## Cr2N (P42/mnm, no. 136)
PET-OMat-S (machine-learned potential) results
unit cell volume (Z = 2): 59.08 Å³

## ZrS (P4/nmm, no. 129)
DFT-PBEsol results
unit cell volume: 69.08 Å³
number of formula units Z: 2

## SiGe (P-3m1, no. 164)
GFN1-xTB (tight binding) results
unit cell volume: 276.7 Å³
number of formula units Z: 6

## Pt3S2 (Immm, no. 71)
r²SCAN+rVV10 results
volume of the unit cell (10 atoms): 174.6 Å³

## MgSnAs2 (Ima2, no. 46)
DFT-PBE results
volume of the unit cell (Z = 4): 368.4 Å³

## BeMg2O3 (Imm2)
MACE-MPA-0 (machine-learned potential) results
volume of the unit cell: 124.5 Å³
number of formula units Z: 2

## CaYCuAg (F-43m)
DFT-r2SCAN results
cell volume: 361.7 Å³
number of formula units Z: 4

## HfZrW3Ti3Si8 (Pmm2, no. 25)
PET-OMAD-S (machine-learned potential) results
unit cell volume: 244.6 Å³
number of atoms in the cell: 16

## LaIn2NC2 (P-3m1)
WC results
conventional cell volume: 91.51 Å³
number of formula units Z: 1

## Y2Sc4Si6O21 (C2/m, no. 12)
DFT-r2SCAN results
unit cell volume (66 atoms): 790.7 Å³

## Ba2LaCl7 (C2/c, no. 15)
r²SCAN+rVV10 results
unit cell volume: 1090 Å³
number of formula units Z: 4
volume per atom: 27.25 Å³

## Mg4HfN4 (P-43m, no. 215)
DFT-r2SCAN results
unit cell volume: 116.7 Å³
number of atoms in the cell: 9

## La6RuSe5 (C2/m, no. 12)
r²SCAN+rVV10 results
unit cell volume: 679.7 Å³
number of atoms in the cell: 24
volume per atom: 28.32 Å³

## GaPbO2 (P63/mmc, no. 194)
DFT-PBE results
unit cell volume (8 atoms): 162.4 Å³
volume per atom: 20.30 Å³

## ZnIn11N12 (P31m, no. 157)
DFT-r2SCAN results
conventional cell volume: 367.0 Å³
number of formula units Z: 1

## trigonal Mg3Sb2
optB86b-vdW results
conventional cell volume (5 atoms): 130.9 Å³